First-principles data

crystal	symmetry	functional	remark	result
CuP2TeO8	P21/m	HSE	-	maximum absolute local magnetic moment on Cu (atomic-sphere integration) 0.78 μB
Sr5GeSb2	Pnma	r²SCAN+rVV10	-	shear modulus of elasticity 21.2 GPa; Young's modulus 51.5 GPa; Poisson ratio (ν) 0.22; crystal density 4.41 g/cc; bulk modulus (K) 28.8 GPa; universal anisotropy index (5G_V/GR + KV/KR − 6) 0.44
TiCu2Ga3	Cmmm	r²SCAN	-	plasma frequency 5.19 eV; root-mean-square Fermi velocity 6.27 ×10⁵ m/s; ρ0λ product 12.6 ×10⁻¹⁶ Ω m²; ωp,min 3.25 eV; largest principal plasma frequency 6.65 eV; resistivity–mean free path product along the best axis 7.35 ×10⁻¹⁶ Ω m²
KNa2SmI6	R3	r²SCAN+rVV10	4f levels left out	energy above hull (E_hull) 37 meV/atom; crystal density 4.05 g/cc; formation energy with SOC -1.537 eV atom⁻¹
Rh5Mg3	Cmmm	r²SCAN	-	N(EF) 0.97 per eV per atom
B2Br4Cl2	Pm	HSE	-	calculated energy gap 4.85 eV
GaIn3Ir2Ca2	Cm	r²SCAN	-	450 nm reflectance 47 %; 550 nm reflectance 50 %; 633 nm reflectance 52 %; 650 nm reflectance 53 %
Hf2AlC MAX phase	P63/mmc	DFT-LDA	-	shear modulus of elasticity 113 GPa; Young's modulus 272 GPa